[r²SCAN] SrLaLiSTe2 (space group Cmcm): cell volume V = 711.1 Å³, number of atoms in the cell = 24
[r²SCAN] ordered Sr0.5Ca0.5Ti2O4 (space group Amm2, no. 38): cell volume V = 308.3 Å³, number of atoms in the cell = 28, volume per atom = 11.01 Å³
[r2SCAN+SOC] Al3CuTi2 (space group Cmmm, no. 65): cell volume V = 180.2 Å³, number of formula units Z = 2, volume per atom = 15.02 Å³
[PET-MAD-S 1.6 (machine-learned potential)] zinc-blende GaAs (space group F-43m): cell volume V (Z = 4) = 182.6 Å³
[r2SCAN+rVV10] P4O8 (space group C2/c, no. 15): cell volume V = 633.6 Å³, number of atoms in the cell = 48
[LDA] Al5In2P3As4 (space group R3m, no. 160): cell volume V (hexagonal axes, 42 atoms) = 953.5 Å³
[r²SCAN] ordered Hg0.75Mg0.25S0.5Se0.5 (space group Cmm2, no. 35): cell volume V (16 atoms) = 429.7 Å³
[optPBE-vdW] Ba2SbSnP (space group P21/m): cell volume V = 385.5 Å³, number of atoms in the cell = 10, volume per atom = 38.55 Å³
[PBE] CuAu-ordered Ga0.5Al0.5As: cell volume V (4 atoms) = 94.60 Å³
[PBE] ordered GeS0.5Se1.5 (space group C2, no. 5): cell volume V (12 atoms) = 342.9 Å³
[r2SCAN+D3(BJ)] TiZn6O8 (space group Fm-3m, no. 225): cell volume V (60 atoms) = 612.3 Å³
[r2SCAN+U] MoCrFe2O6 (space group R3, no. 146): cell volume V (hexagonal axes) = 315.6 Å³, number of atoms in the cell = 30
[PBEsol] Zn2Si (space group Fm-3m, no. 225): cell volume V = 196.9 Å³, number of formula units Z = 4, volume per atom = 16.41 Å³
[r²SCAN] VInO4-I: cell volume V (48 atoms) = 662.9 Å³, volume per atom = 13.81 Å³
[SevenNet-l3i5 (machine-learned potential)] GaMn2CrN (space group P42/mmc, no. 131): cell volume V = 110.4 Å³, number of atoms in the cell = 10
[r2SCAN+D3(BJ)] C6H6N4O2 (space group P-1, no. 2) (remark: doubtful: the cell isn't fully relaxed): cell volume V (36 atoms) = 323.6 Å³
[r²SCAN] Th3Li4Si4 (space group Immm, no. 71): cell volume V (Z = 2) = 432.1 Å³, volume per atom = 19.64 Å³
[PBE+D3(BJ)] In4Te2SeS (space group P3m1, no. 156): cell volume V = 252.6 Å³, number of formula units Z = 1
[PET-MAD-S 1.6 (machine-learned potential)] Ta2HfC3 (space group P-3m1, no. 164): cell volume V = 69.04 Å³, number of formula units Z = 1
[PBEsol] Zn3Ni2Nb (space group P4/mmm, no. 123): cell volume V = 76.89 Å³, number of atoms in the cell = 6
[r²SCAN] PtZnBaTe3 (space group Pnma, no. 62): cell volume V (Z = 4) = 791.0 Å³
[r²SCAN] Sr2Fe(CN)2 (space group Ibam): cell volume V = 399.8 Å³, number of atoms in the cell = 28
[r2SCAN+rVV10] C12H11F3N6 (space group P-1, no. 2): cell volume V = 662.4 Å³, number of atoms in the cell = 64
[rigid-ion Morse (force field)] SnTiSr2O6 (space group P4/mmm, no. 123): cell volume V (Z = 1) = 127.8 Å³
[PBEsol] Mo4Ru5Al (space group P4/mmm): cell volume V (Z = 1) = 141.3 Å³
[PBEsol] Mo4Ta2C5 (space group P1, no. 1): cell volume V (Z = 1) = 124.7 Å³
[PET-MAD-S 1.6+D3(BJ) (machine-learned potential)] Ga3Al2Sb5 (space group I-4m2): cell volume V = 573.8 Å³, number of atoms in the cell = 20
[PBEsol] Ga2S3 (space group R-3c): cell volume V (hexagonal axes) = 538.6 Å³, number of atoms in the cell = 30
[r²SCAN] Al3Ti4Zr6Sb3 (space group P-62m, no. 189): cell volume V = 318.1 Å³, number of atoms in the cell = 16
[PET-OMat-S (machine-learned potential)] LuF3 (space group P-3m1, no. 164): cell volume V = 55.29 Å³, number of atoms in the cell = 4, volume per atom = 13.82 Å³
[r²SCAN] Cu6Ag6Ru3Co (space group Pm, no. 6) (remark: doubtful): cell volume V (16 atoms) = 226.8 Å³, volume per atom = 14.18 Å³
[SevenNet-l3i5 (machine-learned potential)] ZnGa2In (space group Pmmm, no. 47) (remark: doubtful: it relaxed to a cell whose proportions differ from the given one's by over 8%): cell volume V = 81.33 Å³, number of formula units Z = 1